Computed values

compound	space group	system	functional	remark	result
Ti2Mn2C3	C2/m	-	r²SCAN	-	highest spin moment in any atom-centred sphere 2.49 Bohr magnetons
Ca2Rh	I4/mmm	-	r²SCAN+rVV10	-	imaginary part of the interband dielectric function at 0.5 eV 23; imaginary part of the interband dielectric function at 0.75 eV 27; imaginary part of the interband dielectric function at 1 eV 20; imaginary part of the interband dielectric function at 1.25 eV 15; imaginary part of the interband dielectric function at 1.5 eV 15; imaginary part of the interband dielectric function at 2 eV 7.0
Zn4SeS3	P-43m	lithium-for-zinc substitution, at the chemical potential limit most favorable to the defect	r²SCAN with HSE06 band edges	further charges may be stable	defect formation energy E^f for a mid-gap Fermi level -0.01 eV
Pb2Sn2TeS3	P4/mmm	-	MS1	doubtful: the cell and its end members may not have kept one structure	ΔE_mix vs. P4/mmm PbSnS2 and P4/mmm PbSnTe2 74.48 meV/atom
Cs2LiCoI6	P-3m1	-	BEEF-vdW	-	E_form -1.11 eV atom⁻¹
Cr2PtRh5	Fmm2	close pair	r²SCAN	-	minimum distance between the two platinum atoms 2.714 Å
CeMg2Ag4	I4/mmm	-	r²SCAN	-	mean atomic volume 20.6 Å³/atom
PdSeS	C2/m	-	r²SCAN	-	electric field gradient Vzz at Se 36.0 ×10²¹ V/m²; EFG asymmetry parameter η at the Se site 0.05; electric field gradient Vzz at S 18.5 ×10²¹ V/m²; EFG asymmetry parameter η at the S site 0.21; S quadrupolar coupling constant CQ (absolute value) 31.0 MHz; max. NQR freq. (S) 15.6 MHz